Mg3AgZn8 in R3m, no. 160 / r²SCAN / mean Bader charge on magnesium atoms: 1.57 e / mean Bader charge on silver atoms: -0.43 e / mean Bader charge on zinc atoms: -0.54 e
YAuTe2 in Amm2 / r2SCAN+rVV10 / mean Bader charge on yttrium atoms: 1.81 e / mean Bader charge on gold atoms: -0.46 e / mean Bader charge on tellurium atoms: -0.67 e
Ca4Pt4Si3 in C2/c, no. 15 / r²SCAN / mean Bader charge on calcium atoms: 1.39 e / mean Bader charge on platinum atoms: -1.66 e / mean Bader charge on silicon atoms: 0.36 e
MnPt8Zn2 in C2/m, no. 12 / r²SCAN / mean Bader charge on manganese atoms: 1.12 e / mean Bader charge on platinum atoms: -0.32 e / mean Bader charge on zinc atoms: 0.73 e
MnZrO4 in P2/c, no. 13 / r2SCAN+U / mean Bader charge on manganese atoms: 2.03 e / mean Bader charge on zirconium atoms: 2.70 e / mean Bader charge on oxygen atoms: -1.18 e
Pd4Ag3Au2 in C2/m, no. 12 / r²SCAN / mean Bader charge on palladium atoms: -0.06 e / mean Bader charge on silver atoms: 0.19 e / mean Bader charge on gold atoms: -0.17 e
La2InF2 in I4/mmm, no. 139 / r²SCAN / mean Bader charge on lanthanum atoms: 1.69 e / mean Bader charge on indium atoms: -1.68 e / mean Bader charge on fluorine atoms: -0.85 e
ZrSnTe in P4/nmm, no. 129 / r²SCAN / mean Bader charge on zirconium atoms: 1.53 e / mean Bader charge on tin atoms: -0.53 e / mean Bader charge on tellurium atoms: -0.99 e
Sr3I5Br in P2/m, no. 10 / r2SCAN+rVV10 / mean Bader charge on strontium atoms: 1.57 e / mean Bader charge on iodine atoms: -0.78 e / mean Bader charge on bromine atoms: -0.81 e
Te3Se in Cmmm, no. 65 / r2SCAN+rVV10 / mean Bader charge on tellurium atoms: 0.11 e / mean Bader charge on selenium atoms: -0.33 e
Ca3EuZr4O12 in Pm / r²SCAN / mean Bader charge on calcium atoms: 1.60 e / mean Bader charge on europium atoms: 1.63 e / mean Bader charge on zirconium atoms: 2.64 e / mean Bader charge on oxygen atoms: -1.41 e
Rh2Pt5 in C2/m, no. 12 / r²SCAN / mean Bader charge on rhodium atoms: 0.27 e / mean Bader charge on platinum atoms: -0.11 e
Y2Pt4ZnGe3 in P-4m2, no. 115 / r²SCAN / mean Bader charge on yttrium atoms: 1.85 e / mean Bader charge on platinum atoms: -1.21 e / mean Bader charge on zinc atoms: 0.37 e / mean Bader charge on germanium atoms: 0.26 e
Tl2CuCdCl5 in Cmc21, no. 36 / r2SCAN+rVV10 / mean Bader charge on thallium atoms: 0.75 e / mean Bader charge on copper atoms: 0.63 e / mean Bader charge on cadmium atoms: 1.22 e / mean Bader charge on chlorine atoms: -0.67 e
ScMg3Pd3 in R3m, no. 160 / r²SCAN / mean Bader charge on scandium atoms: 1.52 e / mean Bader charge on magnesium atoms: 1.52 e / mean Bader charge on palladium atoms: -2.03 e
Ti6CuSn2 in P-62m, no. 189 / r²SCAN / mean Bader charge on titanium atoms: 0.96 e / mean Bader charge on copper atoms: -2.19 e / mean Bader charge on tin atoms: -1.78 e